{"formula": "RbNa₂YI₆", "sg": "C2", "xc": "r2SCAN+rVV10", "zz component of the Rb electric-field-gradient tensor in its principal axis system [×10²¹ V/m²]": 1.47, "Rb quadrupolar asymmetry parameter η_Q": 0.53, "absolute value of eQV_zz/h at the rubidium nucleus [MHz]": 4.75, "highest Rb NQR frequency [MHz]": 2.48, "zz component of the Y electric-field-gradient tensor in its principal axis system [×10²¹ V/m²]": -1.41, "Y quadrupolar asymmetry parameter η_Q": 0.44}
{"formula": "NiAuSn", "sg": "Pnma", "xc": "r²SCAN", "zz component of the Ni electric-field-gradient tensor in its principal axis system [×10²¹ V/m²]": 1.34, "Ni quadrupolar asymmetry parameter η_Q": 0.16, "absolute value of eQV_zz/h at the nickel nucleus [MHz]": 5.24, "highest Ni NQR frequency [MHz]": 2.63, "zz component of the Sn electric-field-gradient tensor in its principal axis system [×10²¹ V/m²]": -18.9, "Sn quadrupolar asymmetry parameter η_Q": 0.91}
{"formula": "RbCuHfSe₂S", "sg": "Cmcm", "xc": "r²SCAN", "zz component of the Rb electric-field-gradient tensor in its principal axis system [×10²¹ V/m²]": 4.21, "Rb quadrupolar asymmetry parameter η_Q": 0.31, "absolute value of eQV_zz/h at the rubidium nucleus [MHz]": 13.6, "highest Rb NQR frequency [MHz]": 6.91, "zz component of the Cu electric-field-gradient tensor in its principal axis system [×10²¹ V/m²]": 1.97, "Cu quadrupolar asymmetry parameter η_Q": 0.57}
{"formula": "CsTlI₄", "sg": "P2₁/c", "xc": "r2SCAN+rVV10", "zz component of the Cs electric-field-gradient tensor in its principal axis system [×10²¹ V/m²]": -2.05, "Cs quadrupolar asymmetry parameter η_Q": 0.63, "absolute value of eQV_zz/h at the cesium nucleus [MHz]": 0.170, "highest Cs NQR frequency [MHz]": 0.035, "zz component of the Tl electric-field-gradient tensor in its principal axis system [×10²¹ V/m²]": -7.46, "Tl quadrupolar asymmetry parameter η_Q": 0.51}